DFT results

orthorhombic Co₂Ti₄Ge₅ (Ibam)
functional: DFT-PBE
magnetic moment: 0.00 μB per formula unit